First-principles data

Ga14Li3 (space group R3m) was studied in DFT (r2SCAN), where its magnetic moment per formula unit equals 0.00 μB.

Within vdW-DF-cx+U, Co2Cu2TeO6 (space group C2/m) (remark: another spin order may be lower) is found to have a magnetic moment per formula unit of 6.01 μB.

Within DFT (r2SCAN), Pt3PdEu4 (space group Pmm2) is found to have a magnetic moment per formula unit of 27.57 μB.

Within optB86b-vdW, ZnCo2Y (space group R3m) (remark: another spin order may be lower) is found to have a magnetic moment per formula unit of 2.05 μB.